DFT results

Within r²SCAN, OV (q = 0) in 3C-SiC with one back C and strain components (−0.6%, −1.6%, −1.4%) is found to have a zero-phonon energy E_ZPL of 1.467 eV, a Huang–Rhys parameter S of 1.64 and a spontaneous emission lifetime of 18.7 ns.